DFT results

| Compound | Symmetry | Case | Theory | Remark | Result |
|---|---|---|---|---|---|
| ScNb4Mn5 | P4/mmm | - | r2SCAN | - | free-carrier plasma frequency 3.72 eV; √⟨v_F²⟩ 3.46 ×10⁵ m/s; ρ_0 × λ 14.1 ×10⁻¹⁶ Ω m²; minimum unscreened plasma frequency 1.98 eV; maximum plasma energy ħω_p 4.33 eV; resistivity–mean free path product along the best axis 10.6 ×10⁻¹⁶ Ω m² |
| Ag3AuF8 (011) | C222 | top layer F, then 3 F | r2SCAN | - | sphere-integrated magnetic moment of the topmost silver atoms 0.25 μB |
| CaZn2PBr3 | Pm | - | PET-OMAD-S+D3(BJ) (machine-learned potential) | - | lowest zone-center optical phonon frequency (negative if imaginary) 47.97 cm^-1 |
| hauerite (manganese disulfide) | Pa-3 | neutral Va_S, S-rich conditions | r2SCAN | - | defect formation energy (no ionic relaxation) 1.72 eV; total moment difference (final − initial) 0.0 μB |
| Ba3SSe2 | Immm | [001], [100] shear strain component = +1.5% | DD-r²SCANH | - | computed band gap 3.47 eV |
| Ca2Ru2Zn | Immm | - | r2SCAN | - | unsigned quadrupole coupling constant (QCC) of Ru 221 MHz; highest ν_NQR(Ru) 66.3 MHz; principal component of the electric field gradient at the zinc site -8.87 ×10²¹ V/m²; asymmetry parameter η of the Zn EFG tensor 0.64; unsigned quadrupole coupling constant (QCC) of Zn 26.2 MHz; highest ν_NQR(Zn) 7.35 MHz |
| tetragonal SrTiO3 | I4/mcm | Cl on O's site, site 4a at 0 0 0.25, in the growth that favours it most | r²SCAN with HSE06 band edges | further charges may be stable; By its imaginary polar vibration the perfect crystal would distort at 0 K, and these numbers are for the undistorted form | defect formation energy ΔH_D,q (q = 0, E_F = E_V) 2.64 eV |
| C7H7FN2S | P2_1/c | - | r²SCAN+rVV10 | - | density of states effective mass for electrons 7.0 m_e; N_C (300 K) 4.7e+20 cm⁻³; energy separation between the two lowest conduction bands 0.00 eV; hole effective mass m_p* 15 m_e; m_dh* 12 m_e; effective valence band density of states (300 K) 1.1e+21 cm⁻³ |
| Nb6InSn | Amm2 | - | r2SCAN | - | computed band gap 0.00 eV |
| phosphorus triiodide | P6_3 | - | r²SCAN+rVV10 | - | mean net atomic charge of P from Bader analysis 0.34 e; mean net atomic charge of I from Bader analysis -0.11 e |
| chalcopyrite zinc germanium phosphide | - | Sn_Ge, substituted fraction x = 1/16 | r2SCAN | - | length of lattice vector a 5.460 Å; unit-cell parameter c 10.77 Å; mean distance between the dopant and its 4 nearest neighbours 2.486 Å; ΔV_atom/V_atom 0.837 % |
| MoCu4 | R-3m | - | PBEsol | - | cell volume per atom 12.4 Å3/atom |
| (XeF2)(IF5) | I4/m | - | r²SCAN+rVV10 | - | energy separation between the two highest valence bands 0.19 eV |
| AgCu2SbTe4 | I-42m | - | HSE06 | - | computed band gap 0.00 eV |
| Sr2ZnO3 | Pnma | Zn_Sr, 4c lattice site at (0.22, 0.25, 0.95) in reduced coordinates | r²SCAN with HSE06 band edges | - | (+/0) donor level above the valence band 0.70 eV; (+/0) donor level below the conduction band 3.60 eV; (0/-) acceptor level above the valence band 3.75 eV; (0/-) acceptor level below the conduction band 0.54 eV; (-/2-) double acceptor level above the valence band 4.06 eV; (-/2-) double acceptor level below the conduction band 0.24 eV |
| CrTcF6 | C2/m | - | HSE06 | - | computed min. direct gap 1.73 eV |
| SrCu4Ga6 | P-6m2 | - | r2SCAN | - | principal component of the electric field gradient at the strontium site -2.58 ×10²¹ V/m²; asymmetry parameter η of the Sr EFG tensor 0.00; unsigned quadrupole coupling constant (QCC) of Sr 19.1 MHz; highest ν_NQR(Sr) 3.18 MHz |
| HfSe0.333S2.667 | P21/m | random alloy | HSE06 | - | band gap to the lowest conduction band at (0.5, 0, 0) on the Brillouin zone boundary 2.13 eV; band gap to the lowest conduction band at (0.5, 0, −0.5) on the Brillouin zone boundary 2.16 eV |
| GeAs2O4 | P2_1/c | O_i, Δμ at the growth limit of lowest defect ΔH_f | r²SCAN with HSE06 band edges | further charges may be stable | defect formation energy ΔH_D,q (q = 0, E_F = E_V) 1.22 eV; defect formation energy ΔH_D,q (q = -2, E_F = E_V) 5.08 eV |
| PdPt9Sn2 | P4/mmm | - | r2SCAN | - | unscreened Drude plasma frequency ħω_p 3.78 eV; smallest principal value of unscreened ħω_p 3.30 eV; lowest plasmon frequency 23.40 eV; −Re(ε)/Im(ε) at a wavelength of 633 nm 0.30; percentage of solar radiation absorbed by an opaque slab 36 %; luminous transmittance of a 10 nm thick film 18 % |
| tetragonal GeO2(110)/AlInP2(100) [zincblende (110)] interface | - | - | r²SCAN+rVV10 with HSE06 band edges | - | valence band offset ΔE_v (positive if lower in the substrate) -2.30 eV; conduction band offset ΔE_c (positive if lower in the substrate) -0.74 eV |
| PrPdIn | P-62m | - | r2SCAN | - | plasma energy ħω_p 3.5 eV; Fermi velocity v_F (rms) 0.31 ×10⁶ m/s; ħω_ln 9.8 meV; α²F(ω)/ω-weighted RMS phonon energy 11 meV; EPC constant λ × second moment of the phonon energy ⟨ω²⟩ 140 meV²; phonon energy ħω where cumulative λ(ω) reaches λ/2 10 meV |
| Ca2MgTcO6 | P2_1/c | - | r2SCAN | - | cell volume per atom 11.4 Å3/atom |
| NiZrF6 | R-3 | - | r²SCAN+U | - | net magnetic moment μ 0.00 μB/atom |
| Na2(NH3)H2 | Cm | - | r²SCAN+rVV10 | - | volumetric mass density 1.14 g/cm3; energy relative to competing phases 60 meV per atom; cohesive energy E_c 2.62 eV atom⁻¹ |
| CaCoIrAs2 | I-4m2 | - | r2SCAN | - | PDOS(E_F) of calcium 3d orbitals per eV per atom of Ca 0.27; PDOS(E_F) of cobalt 3d orbitals per eV per atom of Co 0.50; PDOS(E_F) of iridium 5d orbitals per eV per atom of Ir 0.34; PDOS(E_F) of arsenic 4s orbitals per eV per atom of As 0.025; PDOS(E_F) of arsenic 4p orbitals per eV per atom of As 0.21 |
| Mn2CuGa | I4/mmm | - | r2SCAN | - | energy relative to competing phases 42 meV per atom; D(E_F) 0.40 per eV per atom |
| AuAgS4 | P2/c | - | HSE06 | doubtful: it includes the strain energy of another functional's geometry | formation energy from the elements -0.01 eV atom⁻¹ |
| Pd8Au2Te | Immm | - | r2SCAN | - | cell volume per atom 16.8 Å3/atom |
| TiTeSe | P3m1 | - | r²SCAN+rVV10 | - | Se 4p orbital occupancy per atom 4.5; occupied Se 4p band center relative to the Fermi level -3.44 eV |
| Ba4AlTaO8 | P21/c | temperature: 300 | r2SCAN | - | four-phonon contribution to the total scattering rate of heat-carrying phonons at room temperature (BTE, r2SCAN) 9.5 %; κ-weighted median phonon MFP (r2SCAN, BTE, 300 K) 14.3 nm |
| Hf–Zr–Y–O–N glass (29.3 at.% Hf, 6.6 at.% Zr, 2.7 at.% Y, 32.5 at.% O and 28.9 at.% N) | - | - | r²SCAN+rVV10 | a learned potential made the glass | specific mass 8.96 g/cm3 |